Computed values

## tetragonal Mg8In (I4/mmm, tetragonal)
DFT-PBEsol results
formation energy: -0.04 eV per atom

## orthorhombic InAlN2 (Pna21, orthorhombic)
r2SCAN+rVV10 results
density: 5.57 g/cm³
energy above competing phases: 10 meV/atom
cohesive energy: 4.90 eV/atom

## monoclinic Ti5NbC5 (C2/m, monoclinic)
DFT (r2SCAN) results
plasma frequency: 3.26 eV
rms Fermi velocity: 3.69 ×10⁵ m/s
resistivity times mean free path: 18.4 ×10⁻¹⁶ Ω m²
lowest plasma frequency: 3.11 eV
highest plasma frequency: 3.48 eV
resistivity times mean free path along best axis: 16.4 ×10⁻¹⁶ Ω m²

## ErZn2 (Imma)
DFT (r2SCAN) results
electron phonon coupling lambda: 0.43
three lowest branches share of lambda: 29 %
superconducting temperature without 4f moments: 0.34 K
superconducting temperature anisotropic without 4f moments: 0.35 K
superconducting temperature by McMillan's formula without 4f moments: 0.39 K
superconducting temperature by Allen and Dynes formula without 4f moments: 0.39 K

## orthorhombic Al2In2N2PAs (Pmm2, orthorhombic), under biaxial strain of +1% in the (100) plane
DFT-PBEsol results
remark: without LO-TO splitting
highest zone-center phonon frequency: 568 cm⁻¹

## rhombohedral YTi2Rh4Al (R-3m, rhombohedral)
DFT (r2SCAN) results
field gradient Vzz (Al): -1.29 ×10²¹ V/m²
field gradient's asymmetry (Al): 0.00
quadrupole coupling size (Al): 4.58 MHz
highest NQR line (Al): 1.37 MHz

## cubic AgPt2S4 (Fd-3m, cubic)
DFT (r2SCAN) results
mean Bader charge (Ag): 0.43 e
mean Bader charge (Pt): 0.50 e
mean Bader charge (S): -0.36 e

## monoclinic MnCo2Ni2Pt3 (Cm, monoclinic)
DFT (r2SCAN) results
density: 13.89 g/cm³
mean distance to the nearest neighbour: 2.560 Å
lattice constant a: 5.318 Å
lattice constant b: 8.609 Å
lattice constant c: 5.240 Å
β of the conventional cell: 119.3 °

## tetragonal MgZnS2 (P-4m2, tetragonal), S self-interstitial
r2SCAN with HSE06 band edges results
unpaired electrons (charge +1): 1
unpaired electrons (charge 0): 0.00
unpaired electrons (charge -2): 0.00

## rhombohedral CdInSbS (R3m, rhombohedral), (0001) face, Cd termination above S and, on the other side, Sb termination above In
r2SCAN+rVV10 results
mean surface energy: 0.80 J/m²
mean tensile surface stress averaged over directions: 0.5 N/m

## orthorhombic K3NaBr4 (Cmmm, orthorhombic)
r2SCAN+rVV10 results
mean electron effective mass: 0.38 electron masses

## Pb5Zr4TiO15 (Cm), Tl on Pb's site, site 2a at -0.0 0 0.8
r2SCAN with HSE06 band edges results
remark: further charges may be stable
transition level above valence band (+1/-1): 0.74 eV
transition level below conduction band (+1/-1): 3.25 eV

## tungsten(110) [Im-3m] covered by calcium zirconate (100) [Pnma]
r2SCAN+rVV10 results
remark: this method missed its lab check
static permittivity of the film's bulk crystal along the normal: 28.4
electronic permittivity of the film's bulk crystal along the normal: 4.32

## hexagonal Cs2KSb (P63/mmc, hexagonal)
r2SCAN+rVV10 shifted to the HSE06 gap results
refractive index at long wavelengths: 2.55
electronic permittivity: 6.51
refractive index at 589 nm: 2.54
birefringence at long wavelengths: 0.068
birefringence at 589 nm: 0.693
onset of direct absorption at 1 per μm: 1.21 eV

## Zn3(AsO4)2 (P21/c)
DFT (r2SCAN) results
electrons per atom (filled shells, O 2p): 5.1
band centre from the valence band top (filled shells, O 2p): -2.72 eV

## orthorhombic CaInAlS4 (Cmcm, orthorhombic)
DFT (r2SCAN) results
bulk over shear modulus: 3.02
longitudinal sound speed: 5.17 km/s
transverse sound speed: 2.48 km/s
mean sound speed: 2.79 km/s
Debye temperature: 287 K
minimum lattice thermal conductivity: 0.67 W/(m K)

## SrCuScS3 (Cmcm), Cu on Sc's site, in the growth that favours it most
r2SCAN with HSE06 band edges results
remark: further charges may be stable
formation energy with Fermi level at valence band top (charge 0): 1.94 eV
formation energy with Fermi level at valence band top (charge -1): 1.94 eV
formation energy with Fermi level at valence band top (charge -2): 2.72 eV

## tetragonal CaLa4Au5 (P4/mmm, tetragonal)
DFT (r2SCAN) results
formation energy: -0.83 eV per atom

## monoclinic RbNaAgCl3 (P21/m, monoclinic)
r2SCAN+rVV10 results
electrons per atom (filled shells, Rb 4p): 6.0
band centre from the valence band top (filled shells, Rb 4p): -9.09 eV
electrons per atom (filled shells, Ag 4d): 9.9
band centre from the valence band top (filled shells, Ag 4d): -1.94 eV
electrons per atom (filled shells, Cl 3p): 5.7
band centre from the valence band top (filled shells, Cl 3p): -1.71 eV

## Ca3LaMg8 (R3m)
DFT (r2SCAN) results
plasma frequency: 3.14 eV
rms Fermi velocity: 4.13 ×10⁵ m/s
resistivity times mean free path: 21.9 ×10⁻¹⁶ Ω m²
lowest plasma frequency: 3.04 eV
highest plasma frequency: 3.19 eV
resistivity times mean free path along best axis: 20.8 ×10⁻¹⁶ Ω m²

## rhombohedral Y3SbO6 (R-3, rhombohedral)
DFT-PBEsol results
remark: without LO-TO splitting
highest zone-center phonon frequency: 552 cm⁻¹

## tetragonal Sr2Ir2AlSi (P4mm, tetragonal), under biaxial strain of -1.5% in the (001) plane
DFT-PBEsol results
volume: 22.6 Å³ per atom

## tetragonal CaPtCuGa2 (I-4m2, tetragonal)
DFT (r2SCAN) results
states at Fermi level with spin-orbit coupling: 0.46 per eV per atom

## monolayer MoSeTe stacked on monolayer molybdenum diselenide
r2SCAN+rVV10 results
binding energy: 17.39 meV/Å²
spacing: 3.737 Å
interface dipole: -0.089 eV